First-principles data

Calculations on cubic Sc2O3(100) on tetragonal Ca2ZnN2(001) with r2SCAN+rVV10 yield an ideal work of separation of 1.94 J m⁻², a minimum interfacial distance of 1.97 Å and an interface dipole of 0.53 eV.
Calculations on LiTlCdO3 (P2_1/m) with r2SCAN meta-GGA yield a Tl 6s orbital occupancy per atom of 0.8, a barycentre of the filled part of the Tl 6s band referenced to the valence band edge Ev of -5.06 eV, a Tl 6p orbital occupancy per atom of 0.8, a barycentre of the filled part of the Tl 6p band referenced to the valence band edge Ev of -2.93 eV, a Cd 4d orbital occupancy per atom of 9.9 and a barycentre of the filled part of the Cd 4d band referenced to the valence band edge Ev of -6.57 eV.
Calculations on Ca2Zn2Ga (C2/m) with r2SCAN meta-GGA yield a Zn 3d orbital occupancy per atom of 10, a mean energy of the filled zinc 3d states measured from the Fermi level of -7.30 eV, a Ga 4s orbital occupancy per atom of 1.6, a mean energy of the filled gallium 4s states measured from the Fermi level of -6.09 eV, a Ga 4p orbital occupancy per atom of 3.6 and a mean energy of the filled gallium 4p states measured from the Fermi level of -1.94 eV.
With PBEsol+DMFT at 600 K, paramagnetic, we obtain for MnNbN (P4/nmm) (double counting: following, bands: pbesol, kelvin: 600) a DMFT gap in the paramagnetic phase of 0.0 eV, a DMFT mass enhancement 1/Z of 3.90, a Sommerfeld coefficient γ per formula unit from DMFT of 44.4 mJ/(mol K²), a maximum single-axis long-lived local moment of the paramagnetic phase from DMFT of 1.70 μ_B and a largest equal-time local moment ⟨m_z²⟩^(1/2) from dynamical mean-field theory (DMFT) of 2.57 μ_B.
With r2SCAN+rVV10, we obtain for amorphous Ga17Se83 (remark: a learned potential made the glass) a harmonic lattice specific heat CV at 100 K of 0.228 J/g·K, a harmonic lattice specific heat CV at 150 K of 0.270 J/g·K, a harmonic lattice specific heat CV at 200 K of 0.290 J/g·K, a harmonic lattice specific heat CV at 250 K of 0.300 J/g·K, a harmonic lattice specific heat CV at room temperature of 0.307 J/g·K and a harmonic lattice specific heat CV at 400 K of 0.313 J/g·K.
Calculations on BaCd2P2 (P-3m1) (at 300 K) with r2SCAN+rVV10 yield a phonon frequency below which 50% of the heat is carried of 56 cm^-1 and a phonon frequency below which 90% of the heat is carried of 99 cm^-1.
Calculations on Rb3CeBi2Se6 (C2/m) with r2SCAN+rVV10 yield a cell volume per atom of 32 A^3/atom.
Calculations on NiZn3 (P6_3/mmc) with r2SCAN meta-GGA yield a dNN(Zn–Zn) of 2.56 Å and a Ni–Zn nearest-neighbor distance of 2.58 Å.